Crystal & Symmetry & System & Method & Remark & Result \\
\hline
BaMgO2 & P4/nmm & F on O's site, site 2c at 0.25 0.25 0.66, in the growth that favours it most & r2SCAN with HSE06 band edges & further charges may be stable & formation energy with Fermi level at valence band top (charge +1) -3.04 eV; formation energy with Fermi level at valence band top (charge 0) 1.13 eV \\
Zn2TaN3 & Cmc21 & interstitial Ta (Ta_i), in equilibrium with the competing phases the host would decompose into & r2SCAN with HSE06 band edges & further charges may be stable & formation energy with Fermi level at valence band top (charge +1) 5.54 eV \\
BiZn2VO6 & P-1 & Li on Zn's site, site 2i at 0.28 0.39 0.67, in the growth that favours it most & r2SCAN with HSE06 band edges & - & formation energy with Fermi level at valence band top (charge +1) 1.39 eV; formation energy with Fermi level at valence band top (charge 0) 1.59 eV; formation energy with Fermi level at valence band top (charge -1) 2.56 eV \\
RbAg3S2 & C2/m & F on S's site, site 4i at 0.2 0 0.7, in the growth that favours it most & r2SCAN with HSE06 band edges & - & formation energy with Fermi level at valence band top (charge +1) 0.94 eV; formation energy with Fermi level at valence band top (charge 0) 1.68 eV; formation energy with Fermi level at valence band top (charge -1) 2.18 eV \\
CaGeO3 perovskite & Pnma & interstitial Ca, in the growth that favours it most & r2SCAN with HSE06 band edges & further charges may be stable & formation energy with Fermi level at valence band top (charge +1) 5.13 eV; formation energy with Fermi level at valence band top (charge 0) 9.00 eV \\
β-platinum dioxide & - & interstitial O (O_i), in equilibrium with the competing phases the host would decompose into & r2SCAN with HSE06 band edges & - & formation energy with Fermi level at valence band top (charge +1) 3.98 eV; formation energy with Fermi level at valence band top (charge 0) 3.86 eV \\
LiAg2PS4 & I-42m & Li antisite on the Ag site (LiAg), at the defect's most favorable μ limit & r2SCAN with HSE06 band edges & - & formation energy with Fermi level at valence band top (charge 0) 0.01 eV \\
orthorhombic bismuth metasilicate & Cmc21 & interstitial O (O_i), at the defect's most favorable μ limit & r2SCAN with HSE06 band edges & further charges may be stable & formation energy with Fermi level at valence band top (charge +2) 1.33 eV; formation energy with Fermi level at valence band top (charge 0) 2.65 eV; formation energy with Fermi level at valence band top (charge -1) 4.26 eV; formation energy with Fermi level at valence band top (charge -2) 5.96 eV \\
β-zinc diphosphide & - & P-site vacancy (VP), lattice site 4e (0.38, 0.57, 0.72), growth environment where the defect forms most readily & r2SCAN with HSE06 band edges & - & formation energy with Fermi level at valence band top (charge 0) 2.15 eV \\
Ca4NiO6 & R-3c & O vacancy, in equilibrium with the phases into which the crystal would decompose & r2SCAN with HSE06 band edges & - & formation energy with Fermi level at valence band top (charge +1) 0.09 eV \\
Zn2Sn2As3P & C2 & Sn antisite on the Zn site (SnZn), at the defect's most favorable μ limit & r2SCAN+rVV10 with HSE06 band edges & - & formation energy with Fermi level at valence band top (charge +2) -0.28 eV; formation energy with Fermi level at valence band top (charge +1) 0.68 eV; formation energy with Fermi level at valence band top (charge 0) 1.64 eV \\
LaRhO3 (lanthanum rhodate) & Pnma & substitutional Cl impurity at the O site (ClO), defect on 8d at 0.2, 0.55, 0.7, under the growth conditions where it forms most easily & r2SCAN with HSE06 band edges & - & formation energy with Fermi level at valence band top (charge +1) 1.50 eV; formation energy with Fermi level at valence band top (charge 0) 3.14 eV \\
Y2(CO3)3 & I213 & O vacancy, site 12b at 0.48 0 0.25, in the growth that favours it most & r2SCAN with HSE06 band edges & - & formation energy with Fermi level at valence band top (charge +2) -3.87 eV; formation energy with Fermi level at valence band top (charge +1) -0.99 eV; formation energy with Fermi level at valence band top (charge 0) 2.29 eV; formation energy with Fermi level at valence band top (charge -1) 8.69 eV; formation energy with Fermi level at valence band top (charge -2) 15.68 eV \\
Cu2GaAlSe2S2 & C2 & Ga-site vacancy (VGa), at the defect's most favorable μ limit & r2SCAN with HSE06 band edges & further charges may be stable & formation energy with Fermi level at valence band top (charge -2) 4.01 eV; formation energy with Fermi level at valence band top (charge -3) 5.02 eV \\
CdZn4Te4Se & Imm2 & Te vacancy, site 4d at 0 0.1 0.28, in the growth that favours it most & r2SCAN+rVV10 with HSE06 band edges & - & formation energy with Fermi level at valence band top (charge +2) 0.61 eV; formation energy with Fermi level at valence band top (charge +1) 1.71 eV; formation energy with Fermi level at valence band top (charge 0) 2.06 eV; formation energy with Fermi level at valence band top (charge -1) 3.88 eV; formation energy with Fermi level at valence band top (charge -2) 5.25 eV \\
Pt2SnS6 & C2/m & interstitial Pt, in the growth that favours it most & r2SCAN+rVV10 with HSE06 band edges & - & formation energy with Fermi level at valence band top (charge +1) 0.96 eV; formation energy with Fermi level at valence band top (charge 0) 1.92 eV; formation energy with Fermi level at valence band top (charge -1) 3.95 eV \\
AgCuGa2Se4 & I-4 & interstitial Se (Se_i), at the defect's most favorable μ limit & r2SCAN with HSE06 band edges & - & formation energy with Fermi level at valence band top (charge +2) 1.75 eV; formation energy with Fermi level at valence band top (charge +1) 1.52 eV; formation energy with Fermi level at valence band top (charge 0) 1.79 eV; formation energy with Fermi level at valence band top (charge -1) 3.98 eV \\
NaCaSiO3(OH) & P21 & substitutional La impurity at the Ca site (LaCa), at the defect's most favorable μ limit & r2SCAN with HSE06 band edges & further charges may be stable & formation energy with Fermi level at valence band top (charge +1) -2.16 eV \\
Li8N2Se & I41md & S on N's site, in the growth that favours it most & r2SCAN with HSE06 band edges & further charges may be stable & formation energy with Fermi level at valence band top (charge +1) -0.73 eV; formation energy with Fermi level at valence band top (charge 0) 2.26 eV \\
BaAsSe3 & P21/c & substitutional Sb impurity at the Se site (SbSe), lattice site 4e (0.36, 0.5, 0.27), growth environment where the defect forms most readily & r2SCAN+rVV10 with HSE06 band edges & further charges may be stable & formation energy with Fermi level at valence band top (charge +1) 1.54 eV; formation energy with Fermi level at valence band top (charge 0) 2.20 eV; formation energy with Fermi level at valence band top (charge -1) 3.44 eV \\
Mg3MoN4 & Pmn21 & substitutional Li impurity at the Mg site (LiMg), Wyckoff position 2a at (0, 0.16, 0), chemical potentials set by the host's decomposition phases & r2SCAN with HSE06 band edges & further charges may be stable & formation energy with Fermi level at valence band top (charge 0) 2.64 eV; formation energy with Fermi level at valence band top (charge -1) 3.44 eV \\
10H-zinc sulfide & - & H interstitial (H_i), at the defect's most favorable μ limit & r2SCAN with HSE06 band edges & - & formation energy with Fermi level at valence band top (charge +1) 0.40 eV; formation energy with Fermi level at valence band top (charge 0) 2.96 eV; formation energy with Fermi level at valence band top (charge -1) 4.68 eV \\
zinc-blende indium antimonide & F-43m & H interstitial (H_i), at the defect's most favorable μ limit & r2SCAN+rVV10 with HSE06 band edges & - & formation energy with Fermi level at valence band top (charge +1) 1.45 eV; formation energy with Fermi level at valence band top (charge 0) 1.81 eV; formation energy with Fermi level at valence band top (charge -1) 2.48 eV \\
Mg4TeSe3 & R3m & Mg vacancy, site 3a at 0 0 0, in the growth that favours it most & r2SCAN+rVV10 with HSE06 band edges & further charges may be stable & formation energy with Fermi level at valence band top (charge -1) 2.21 eV; formation energy with Fermi level at valence band top (charge -2) 4.17 eV \\